NaAs (No. 123) by PET-MAD-S 1.6 (machine-learned potential) => unit-cell volume (2 atoms) 40.02 Å³, volume per atom 20.01 Å³
LaMn3AlN4 (C2/m) by r2SCAN meta-GGA => volume of the conventional unit cell 865.4 Å³, number of atoms in the cell 72
TaSiCSn (No. 25) by DFT (PBE) => unit cell volume (Z = 1) 68.30 Å³
C₅H₃Cl₂HgI₂As (No. 15) by DFT-LDA => unit cell volume (Z = 8) 2164 Å³
Y₁₀Si₃Sb₃ (No. 189) by r2SCAN meta-GGA => unit cell volume 419.7 Å³, number of formula units Z 1
LaOsC₂ (No. 38) by DFT (PBE) => unit cell volume 124.1 Å³, number of atoms in the cell 8, volume per atom 15.51 Å³
CuAg₃Si₂Se₆ (No. 1) by PET-OMat-S (machine-learned potential) => cell volume V (Z = 1) 292.3 Å³
GaInAsSb (No. 160) by PBEsol+D3(BJ) => volume of the conventional unit cell (hexagonal axes) 329.4 Å³, number of formula units Z 3
β-Mn₃Al₉Si by r2SCAN meta-GGA => unit cell volume 370.2 Å³, number of atoms in the cell 26
Fe2AlO4 spinel (Fd-3m) by PET-OMat-S (machine-learned potential) => volume of the conventional unit cell (56 atoms) 581.7 Å³
Ti2Au3Ag (P4mm) by PET-OMat-S (machine-learned potential) => cell volume 102.9 Å³, number of formula units Z 1, volume per atom 17.15 Å³
VGe2 (P6222) by r2SCAN+rVV10 => cell volume V (9 atoms) 128.8 Å³, volume per atom 14.31 Å³
IrCo₃Te₈ (No. 12) by rVV10 => unit-cell volume (24 atoms) 584.4 Å³, volume per atom 24.35 Å³
Al₆Ge (No. 21) by r2SCAN meta-GGA => volume of the conventional unit cell 2630 Å³, number of atoms in the cell 154
LaIn(BO₃)₂ (No. 148) by r2SCAN meta-GGA => unit cell volume (hexagonal axes) 364.2 Å³, number of formula units Z 3, volume per atom 12.14 Å³
Y₂Ga₂AlSb₅ (No. 160) by DFT (PBEsol) => unit cell volume (hexagonal axes, Z = 3) 989.2 Å³